DFT results

Ca2MgPd3Ge4 (P-4m2, no. 115) / r2SCAN meta-GGA / average Bader volume per Ca atom: 14.2 Å3 / average Bader volume per Mg atom: 6.2 Å3 / average Bader volume per Pd atom: 23.1 Å3 / average Bader volume per Ge atom: 22.4 Å3
PbO2 (I41/amd) / r2SCAN meta-GGA / average Bader volume per Pb atom: 14.7 Å3 / average Bader volume per O atom: 16.7 Å3
V3O4F2 (Pmn21, no. 31) / r²SCAN+U / average Bader volume per V atom: 7.6 Å3 / average Bader volume per O atom: 12.3 Å3 / average Bader volume per F atom: 11.5 Å3
Cs3Au2 (Pnma, no. 62) / r2SCAN meta-GGA / average Bader volume per Cs atom: 45.3 Å3 / average Bader volume per Au atom: 53.4 Å3
zeta-V4C3 / r2SCAN meta-GGA / average Bader volume per V atom: 9.2 Å3 / average Bader volume per C atom: 10.4 Å3
nickel(II) chromite (Ima2, no. 46) / r²SCAN+U / average Bader volume per Ni atom: 10.9 Å3 / average Bader volume per Cr atom: 7.6 Å3 / average Bader volume per O atom: 11.5 Å3
AgInGaBi (F-43m, no. 216) / r2SCAN meta-GGA / average Bader volume per Ag atom: 21.9 Å3 / average Bader volume per In atom: 23.8 Å3 / average Bader volume per Ga atom: 21.1 Å3 / average Bader volume per Bi atom: 28.8 Å3
RhPt7 (Fm-3m, no. 225) / r2SCAN meta-GGA / average Bader volume per Rh atom: 13.6 Å3 / average Bader volume per Pt atom: 15.4 Å3
vanadium dioxide fluoride (Cc, no. 9) / r2SCAN meta-GGA / average Bader volume per V atom: 6.5 Å3 / average Bader volume per O atom: 14.6 Å3 / average Bader volume per F atom: 13.3 Å3
LaCoAl4Si2 (P4/mmm) / r2SCAN meta-GGA / average Bader volume per La atom: 21.3 Å3 / average Bader volume per Co atom: 31.5 Å3 / average Bader volume per Al atom: 8.4 Å3 / average Bader volume per Si atom: 26.2 Å3
K2PbUO6 (Fm-3m, no. 225) / r2SCAN meta-GGA / average Bader volume per K atom: 17.9 Å3 / average Bader volume per Pb atom: 13.7 Å3 / average Bader volume per U atom: 13.9 Å3 / average Bader volume per O atom: 14.8 Å3
K2BaSrBr6 (P21/c) / r²SCAN+rVV10 / average Bader volume per K atom: 23.0 Å3 / average Bader volume per Ba atom: 28.1 Å3 / average Bader volume per Sr atom: 19.3 Å3 / average Bader volume per Br atom: 46.6 Å3